Pr2MgNi2 (space group P4/mbm) / r2SCAN meta-GGA / reflectance (λ = 450 nm) 61 % / reflectance (λ = 550 nm) 63 % / reflectance (λ = 633 nm) 60 % / reflectance (λ = 650 nm) 60 %
PbSn₂Po₃ (space group Immm) / r²SCAN+rVV10 / reflectance (λ = 450 nm) 82 % / reflectance (λ = 550 nm) 79 % / reflectance (λ = 633 nm) 79 % / reflectance (λ = 650 nm) 79 %
MgRhGe₂ (space group Cmcm) / r2SCAN meta-GGA / reflectance (λ = 450 nm) 50 % / reflectance (λ = 550 nm) 52 % / reflectance (λ = 633 nm) 54 % / reflectance (λ = 650 nm) 54 %
Lu₂Au₂Sn (space group P4₂/mnm) / r2SCAN meta-GGA / reflectance (λ = 450 nm) 59 % / reflectance (λ = 550 nm) 64 % / reflectance (λ = 633 nm) 61 % / reflectance (λ = 650 nm) 61 %
AgAu₅Zn (space group P4/mmm) / r2SCAN meta-GGA / reflectance (λ = 450 nm) 53 % / reflectance (λ = 550 nm) 87 % / reflectance (λ = 633 nm) 90 % / reflectance (λ = 650 nm) 90 %
B20 RhGe / r2SCAN meta-GGA / reflectance (λ = 450 nm) 54 % / reflectance (λ = 550 nm) 55 % / reflectance (λ = 633 nm) 46 % / reflectance (λ = 650 nm) 46 %
Pd7InBi2As2 (space group C2/m) / r2SCAN meta-GGA / reflectance (λ = 450 nm) 62 % / reflectance (λ = 550 nm) 67 % / reflectance (λ = 633 nm) 69 % / reflectance (λ = 650 nm) 70 %
Ca₂PdPt₃Ga₄ (space group P4̄m2) / r2SCAN meta-GGA / reflectance (λ = 450 nm) 57 % / reflectance (λ = 550 nm) 67 % / reflectance (λ = 633 nm) 70 % / reflectance (λ = 650 nm) 70 %
AgTe₂Se (space group I4mm) / r²SCAN+rVV10 / reflectance (λ = 450 nm) 77 % / reflectance (λ = 550 nm) 70 % / reflectance (λ = 633 nm) 77 % / reflectance (λ = 650 nm) 78 %
HfNbFe2 (space group P4/mmm) / r2SCAN meta-GGA / reflectance (λ = 450 nm) 54 % / reflectance (λ = 550 nm) 56 % / reflectance (λ = 633 nm) 57 % / reflectance (λ = 650 nm) 57 %
AgSe₃ (space group I4/mmm) / r2SCAN meta-GGA / reflectance (λ = 450 nm) 88 % / reflectance (λ = 550 nm) 92 % / reflectance (λ = 633 nm) 93 % / reflectance (λ = 650 nm) 93 %
Hf₃Pd₄Ge₂Si₂ (space group Immm) / r2SCAN meta-GGA / reflectance (λ = 450 nm) 50 % / reflectance (λ = 550 nm) 47 % / reflectance (λ = 633 nm) 50 % / reflectance (λ = 650 nm) 50 %
La3Pd8Cu (space group R3m) / r2SCAN meta-GGA / reflectance (λ = 450 nm) 50 % / reflectance (λ = 550 nm) 53 % / reflectance (λ = 633 nm) 52 % / reflectance (λ = 650 nm) 54 %
Ba₆Ag₅ (space group Immm) / r2SCAN meta-GGA / reflectance (λ = 450 nm) 45 % / reflectance (λ = 550 nm) 28 % / reflectance (λ = 633 nm) 23 % / reflectance (λ = 650 nm) 30 %
NbRuRhGe (space group I4̄m2) / r2SCAN meta-GGA / reflectance (λ = 450 nm) 57 % / reflectance (λ = 550 nm) 54 % / reflectance (λ = 633 nm) 55 % / reflectance (λ = 650 nm) 55 %
MgTaPt₂ (space group Pmm2) / r2SCAN meta-GGA / reflectance (λ = 450 nm) 45 % / reflectance (λ = 550 nm) 53 % / reflectance (λ = 633 nm) 58 % / reflectance (λ = 650 nm) 58 %
Hf3SbS8 (space group R-3m) / r²SCAN+rVV10 / reflectance (λ = 450 nm) 33 % / reflectance (λ = 550 nm) 31 % / reflectance (λ = 633 nm) 29 % / reflectance (λ = 650 nm) 29 %
Nb6CoGa2 (space group P-62m) / r2SCAN meta-GGA / reflectance (λ = 450 nm) 53 % / reflectance (λ = 550 nm) 57 % / reflectance (λ = 633 nm) 57 % / reflectance (λ = 650 nm) 58 %
TaRh2Cu (space group P4/mmm) / r2SCAN meta-GGA / reflectance (λ = 450 nm) 63 % / reflectance (λ = 550 nm) 59 % / reflectance (λ = 633 nm) 58 % / reflectance (λ = 650 nm) 59 %
YPd₅P (space group P4/mmm) / r2SCAN meta-GGA / reflectance (λ = 450 nm) 52 % / reflectance (λ = 550 nm) 60 % / reflectance (λ = 633 nm) 57 % / reflectance (λ = 650 nm) 56 %
Sc₂Rh₃In₂ (space group R3̄m) / r2SCAN meta-GGA / reflectance (λ = 450 nm) 42 % / reflectance (λ = 550 nm) 50 % / reflectance (λ = 633 nm) 48 % / reflectance (λ = 650 nm) 48 %
IrGaGe₂ (space group Cmcm) / r2SCAN meta-GGA / reflectance (λ = 450 nm) 53 % / reflectance (λ = 550 nm) 50 % / reflectance (λ = 633 nm) 51 % / reflectance (λ = 650 nm) 51 %
La₄GeAsI₂ (space group P2/m) / r²SCAN+rVV10 / reflectance (λ = 450 nm) 29 % / reflectance (λ = 550 nm) 25 % / reflectance (λ = 633 nm) 21 % / reflectance (λ = 650 nm) 21 %
SrMg₂Cu₂ (space group C2/m) / r2SCAN meta-GGA / reflectance (λ = 450 nm) 59 % / reflectance (λ = 550 nm) 72 % / reflectance (λ = 633 nm) 77 % / reflectance (λ = 650 nm) 78 %
SrAcB₁₂ (space group Fm3̄m) / r2SCAN meta-GGA / reflectance (λ = 450 nm) 27 % / reflectance (λ = 550 nm) 19 % / reflectance (λ = 633 nm) 11 % / reflectance (λ = 650 nm) 10 %
V₂Ni₃Rh₃ (space group Pmmm) / r2SCAN meta-GGA / reflectance (λ = 450 nm) 70 % / reflectance (λ = 550 nm) 70 % / reflectance (λ = 633 nm) 70 % / reflectance (λ = 650 nm) 70 %
La2Mg4CuAg (space group Amm2) / r2SCAN meta-GGA / reflectance (λ = 450 nm) 68 % / reflectance (λ = 550 nm) 69 % / reflectance (λ = 633 nm) 68 % / reflectance (λ = 650 nm) 68 %
Sc₂CO (space group C2/c) / r2SCAN meta-GGA / reflectance (λ = 450 nm) 29 % / reflectance (λ = 550 nm) 33 % / reflectance (λ = 633 nm) 32 % / reflectance (λ = 650 nm) 32 %
UIr₃B₂ (space group P6/mmm) / r2SCAN meta-GGA / reflectance (λ = 450 nm) 55 % / reflectance (λ = 550 nm) 57 % / reflectance (λ = 633 nm) 59 % / reflectance (λ = 650 nm) 59 %
MoIr₂Al₈ (space group Immm) / r2SCAN meta-GGA / reflectance (λ = 450 nm) 42 % / reflectance (λ = 550 nm) 43 % / reflectance (λ = 633 nm) 43 % / reflectance (λ = 650 nm) 43 %
CuAu₃Zn₈ (space group Fmmm) / r2SCAN meta-GGA / reflectance (λ = 450 nm) 67 % / reflectance (λ = 550 nm) 80 % / reflectance (λ = 633 nm) 81 % / reflectance (λ = 650 nm) 81 %
Y₂Pt₃AgGe₄ (space group P4̄m2) / r2SCAN meta-GGA / reflectance (λ = 450 nm) 43 % / reflectance (λ = 550 nm) 42 % / reflectance (λ = 633 nm) 53 % / reflectance (λ = 650 nm) 54 %